r²SCAN+rVV10 gives Ce(HPO3)2 (space group P-3m1) a shear elastic modulus of 17.2 GPa, a Young's modulus of 44.5 GPa, a Poisson ratio of 0.29, a mass per unit volume of 3.36 g cm⁻³, a bulk modulus −V(∂P/∂V) of 21.6 GPa and a universal anisotropy of 5.9. HSE gives MgGa₂GeP₄ (space group I4̄2m) a calculated min. direct gap of 2.22 eV, a mass per unit volume of 3.53 g cm⁻³ and a formation energy ΔEcp relative to the most competing phases of 17 meV/atom. HSE gives TaRhRu (space group P6₃/mmc) a lowest optical phonon frequency at Γ (imaginary shown as negative) of 74.45 1/cm. GGA-PBEsol gives orthorhombic potassium niobate (at a pressure of 2.5 GPa) a calculated smallest valence-to-conduction band gap at the same k-point of 2.651 eV.